DFT-PBEsol run on Ti2V6SiGe3 (space group No. 5) finished: cell volume V = 338.0 Å³, number of formula units Z = 2
DFT-r2SCAN run on titanite-type NaTiO(PO4) finished: cell volume V = 360.6 Å³, number of atoms in the cell = 32
rVV10 run on 2H-vanadium ditelluride (space group No. 194) finished: cell volume V = 158.3 Å³, number of atoms in the cell = 6
DFT-r2SCAN run on BaLaNiRuO6 (space group No. 82) finished: cell volume V (Z = 2) = 250.0 Å³, volume per atom = 12.50 Å³
DFT-PBEsol run on SnSi4C (space group No. 44) finished: cell volume V (Z = 2) = 219.3 Å³, volume per atom = 18.28 Å³
WC run on K2Ag2TiS4 (space group No. 21) finished: cell volume V (18 atoms) = 437.1 Å³
DFT-PBE run on In3NSb2 (space group No. 119) finished: cell volume V (12 atoms) = 338.5 Å³, volume per atom = 28.21 Å³
DFT-r2SCAN run on Sc11ZrCo7B16 (space group No. 191) finished: cell volume V (35 atoms) = 406.7 Å³, volume per atom = 11.62 Å³
DFT-r2SCAN run on BaCa2Mg (space group No. 123) finished: cell volume V (Z = 1) = 170.1 Å³
DFT-PBEsol run on GeSi2O6 (space group No. 21) finished: cell volume V (Z = 2) = 263.8 Å³, volume per atom = 14.66 Å³
rev-vdW-DF2 run on SnPd4Te5Se5 (space group No. 156) finished: cell volume V (15 atoms) = 349.5 Å³
r2SCAN+rVV10 run on CrHfNSe2 (space group No. 166) finished: cell volume V (hexagonal axes) = 524.7 Å³, number of formula units Z = 6